r2SCAN predicts that Na3BiMg2O6 (C2/m) has a ρ of 5.09 g/cc and a cohesion energy of 4.19 eV atom⁻¹.

r2SCAN+rVV10 gives CsSc2Ge2 (I4/mmm) a ρ of 3.80 g/cc, a cohesion energy of 3.82 eV atom⁻¹ and an electronic DOS g(EF) of 0.89 per eV per atom.

HSE06 predicts that KTlMnSnI6 (R3) has a ρ of 4.693 g/cc, an average distance from each atom to its closest neighbor of 3.076 Å, a unit-cell parameter a of 8.387 Å, a c-axis lattice parameter of 20.54 Å and a K-site bond length averaged over the 6 nearest neighbours of 3.611 Å.

r2SCAN gives ScTi3Mn8 (Cm) a ρ of 5.83 g/cc.

r2SCAN gives Ni3Si2O5(OH)4 (P31m) a ρ of 3.58 g/cc, an E_compound − E_competing phases of -12 meV per atom and a cohesion energy of 5.01 eV atom⁻¹.

r2SCAN+rVV10 predicts that ordered In0.5Al0.5P (Pmc21) has a ρ of 3.71 g/cc, an E_compound − E_competing phases of 11 meV per atom and a cohesion energy of 3.90 eV atom⁻¹.

r2SCAN+rVV10 gives amorphous Ge17Sb39Te44 (remark: a learned potential made the glass) a mass density of 5.84 g/cc.

r2SCAN gives Zn7In2Te9 (P3m1) a ρ of 5.78 g/cc, a cohesion energy of 2.49 eV atom⁻¹ and an electronic DOS g(EF) of 0.068 per eV per atom.

r2SCAN gives Be2Ge3O8 (Pmn21) a ρ of 5.43 g/cc, an E_compound − E_competing phases of 52 meV per atom and a cohesion energy of 5.36 eV atom⁻¹.

r2SCAN+rVV10 gives CaYbAt4 (P2/m) a ρ of 6.85 g/cc and a DFT+SOC formation energy of -1.358 eV atom⁻¹.

r2SCAN+rVV10 predicts that amorphous Si34Se66 (remark: a learned potential made the glass) has a mass density of 3.23 g/cc.

r2SCANh predicts that Y8Sc18SnN27 (P-3m1) has a ρ of 5.05 g/cc and an E_compound − E_competing phases of 71 meV per atom.

r2SCAN predicts that Nb2VB6 (P6/mmm) has a ρ of 6.36 g/cc, an E_compound − E_competing phases of 14 meV per atom, a cohesion energy of 6.83 eV atom⁻¹ and an electronic DOS g(EF) of 0.35 per eV per atom.

r2SCAN predicts that a substitutionally disordered alloy of Cu2Hg0.75Co0.25GeS4 (I-42m) has a ρ of 5.27 g/cc and an excess volume relative to Vegard's law of -0.1 %.

r2SCAN gives CdZn2Te3 (Cc) a ρ of 5.66 g/cc, an E_compound − E_competing phases of 6 meV per atom and a cohesion energy of 2.37 eV atom⁻¹.

HSE06 gives K2AlRhSeS3 (Cm) ((1,1) superlattice) a ρ of 3.795 g/cc, an average distance from each atom to its closest neighbor of 2.591 Å, a unit-cell parameter a of 15.77 Å, a unit cell dimension b of 3.670 Å, a c-axis lattice parameter of 6.313 Å and a lattice parameter β (conventional cell) of 113.4 degrees.